1. Cu2NiSiO5 (C2/m): HSE (remark: with a line 86% as strong at 884 cm⁻¹) HSE06 frequency of the most intense IR mode 946 cm-1